Calculated properties

SrCaGe in F-43m
functional: PET-OMat-S+D3(BJ) (machine-learned potential)
cell volume V (Z = 4): 397.7 Å³
volume per atom: 33.14 Å³

RuP4 in C2221
functional: LAK
cell volume V (Z = 4): 319.0 Å³

Zr3Cu4Si2 in P-62m
functional: HISS
cell volume V (9 atoms): 139.0 Å³

TiRh2In in P4/mmm
functional: MS-PBEl
cell volume V (4 atoms): 62.65 Å³

ZnSeO3·H2O in P2_1/c
functional: r2SCAN+rVV10
cell volume V: 341.4 Å³
number of atoms in the cell: 32

Zr2CoSi in Pmc2_1
functional: r2SCAN+rVV10
cell volume V: 136.9 Å³
number of atoms in the cell: 8
volume per atom: 17.11 Å³

Ga2GeS4 in P-3m1
functional: r2SCAN+rVV10
cell volume V: 149.7 Å³
number of formula units Z: 1
volume per atom: 21.38 Å³

Ti2NbMoC4 in R3m
functional: PET-OMat-S (machine-learned potential)
cell volume V (hexagonal axes, 24 atoms): 253.4 Å³

Ta3Ni in Pm-3n
functional: DFT-r2SCAN
cell volume V (Z = 2): 129.9 Å³

Zn4SeTe3 in R3m
functional: DFT-r2SCAN
cell volume V (hexagonal axes): 650.1 Å³
number of formula units Z: 3

CoPtSi4 in R-3m
functional: DFT-PBE
cell volume V (hexagonal axes, Z = 6): 523.1 Å³
volume per atom: 14.53 Å³

ZrMnAuIn in P4mm
functional: DFT-PBE
cell volume V (Z = 1): 76.73 Å³
volume per atom: 19.18 Å³

Na3LiMn2Br4Cl4 in Pm
functional: DFT-r2SCAN
cell volume V: 354.2 Å³
number of formula units Z: 1

TiNbSi in P3m1
functional: vdW-DF-cx
cell volume V (Z = 1): 50.87 Å³

chalcopyrite MgSiP2
functional: LAK
cell volume V: 336.3 Å³
number of formula units Z: 4

NbRuIrMo in Pmmm
functional: DFT-PBEsol
cell volume V: 59.80 Å³
number of atoms in the cell: 4